With PET-OMat-S (machine-learned potential), we obtain for cubic Mn3Ge (space group Pm-3m) a cell volume V (4 atoms) of 48.88 Å³.
With PET-OMAD-S (machine-learned potential), we obtain for orthorhombic Ta2O5 (space group Pmmn) (remark: doubtful) a cell volume V of 192.9 Å³, a number of atoms in the cell of 14 and a volume per atom of 13.78 Å³.
With PW91, we obtain for orthorhombic Ag2PdSn (space group Pmm2) a cell volume V (8 atoms) of 147.5 Å³ and a volume per atom of 18.44 Å³.
Calculations on triclinic Cu5Cl7 (space group P-1) with r2SCAN meta-GGA yield a cell volume V (Z = 1) of 248.0 Å³.
Calculations on cubic Rb2AuGaCl6 (space group Fm-3m) with PET-MAD-S 1.6 (machine-learned potential) yield a cell volume V (40 atoms) of 1052 Å³ and a volume per atom of 26.31 Å³.
Calculations on CsCl-type LiAg (space group Pm-3m) with r²SCAN+rVV10 yield a cell volume V of 30.57 Å³ and a number of atoms in the cell of 2.
With MACE-MPA-0 (machine-learned potential), we obtain for hexagonal ordered Pd2Ge0.5Sn0.5 (space group P-6m2) a cell volume V (6 atoms) of 98.53 Å³.
With rVV10, we obtain for trigonal TiVBr6 (space group P-31m) a cell volume V of 225.4 Å³ and a number of atoms in the cell of 8.
With r2SCAN meta-GGA, we obtain for monoclinic La2Hf2O7 (space group P2_1) a cell volume V (44 atoms) of 626.6 Å³.
Calculations on L12 Ag3Au with DFT (PBE) yield a cell volume V (Z = 1) of 71.17 Å³.
Calculations on monoclinic Pt2AgCu3 (space group Pm) with DFT (PBE) yield a cell volume V (Z = 1) of 86.31 Å³.
Calculations on monoclinic Mg3AsCl3 (space group Pm) with HSE06 hybrid DFT yield a cell volume V (7 atoms) of 203.4 Å³.
With DFT (PBEsol), we obtain for 4H-ZnS (space group P63mc) a cell volume V of 155.3 Å³, a number of formula units Z of 4 and a volume per atom of 19.42 Å³.
Calculations on monoclinic VAs4 (space group C2/c) with DFT (PBEsol) yield a cell volume V of 376.1 Å³, a number of formula units Z of 4 and a volume per atom of 18.80 Å³.
With HSE06 hybrid DFT, we obtain for PbGeTeO6 (space group P312) a cell volume V (Z = 1) of 123.7 Å³ and a volume per atom of 13.74 Å³.
Calculations on B2 PrZn with r2SCAN meta-GGA yield a cell volume V of 50.64 Å³ and a number of atoms in the cell of 2.
Calculations on trigonal KInBr2 (space group P-3m1) with DFT (PBEsol) yield a cell volume V (Z = 1) of 139.4 Å³.
Calculations on cubic BaSrHf2O6 (space group Fm-3m) with SevenNet-l3i5 (machine-learned potential) yield a cell volume V (40 atoms) of 581.1 Å³.
With SevenNet-0 (machine-learned potential), we obtain for ZrGe3O8 (space group Immm) a cell volume V (24 atoms) of 256.3 Å³.
With DFT (PBE), we obtain for orthorhombic HfSnSi2O8 (space group Immm) a cell volume V (24 atoms) of 246.9 Å³ and a volume per atom of 10.29 Å³.
With r²SCAN+rVV10, we obtain for Tl4Ce3YS8 (space group R-3m) a cell volume V (hexagonal axes, 48 atoms) of 1322 Å³.
Calculations on tetragonal Pd5PbAs (space group P4/mmm) with DFT (PBEsol) yield a cell volume V of 114.7 Å³ and a number of formula units Z of 1.
With DFT (PBEsol), we obtain for hexagonal Y2InGaO6 (space group P-6m2) a cell volume V of 131.4 Å³ and a number of formula units Z of 1.
With HSE06 hybrid DFT, we obtain for V3Mo (space group C2/m) a cell volume V (8 atoms) of 109.0 Å³.
With r2SCAN meta-GGA, we obtain for rhombohedral GaCdInO4 (space group R3m) a cell volume V (hexagonal axes) of 267.3 Å³ and a number of atoms in the cell of 21.
Calculations on orthorhombic SeOCl2 (space group Pnma) with r²SCAN+D4 yield a cell volume V (Z = 4) of 382.7 Å³.
With r2SCAN meta-GGA, we obtain for cubic ScCoRuSi (space group F-43m) a cell volume V of 210.1 Å³ and a number of atoms in the cell of 16.
With DFT-LDA, we obtain for rhombohedral LaBiSc2O6 (space group R3) a cell volume V (hexagonal axes) of 389.4 Å³, a number of formula units Z of 3 and a volume per atom of 12.98 Å³.
With r2SCAN meta-GGA, we obtain for orthorhombic YCuAl (space group Pnma) a cell volume V (Z = 4) of 230.5 Å³ and a volume per atom of 19.21 Å³.
Calculations on trigonal Mn5Sb3O14 (space group P31m) with PBE+U yield a cell volume V of 332.2 Å³ and a number of atoms in the cell of 22.
With DFT (PBE), we obtain for YAl2N3 (space group P3m1) a cell volume V of 78.29 Å³, a number of atoms in the cell of 6 and a volume per atom of 13.05 Å³.
With SevenNet-l3i5 (machine-learned potential), we obtain for orthorhombic RbNa2AgSO (space group Pmn2_1) a cell volume V (Z = 2) of 302.7 Å³.